DFT results

BaV4O9 (space group P2/c) / r2SCAN+U, with HSE06's ε∞ / top of the phonon spectrum at Γ with the LO–TO correction applied: 1014 cm-1 / largest principal refractive index: 2.26